Computed values

Calculations on orthorhombic CaLaGaSn (Amm2, #38) with vdW-DF3-opt1 yield a conventional cell volume (Z = 2) of 226.7 Å³.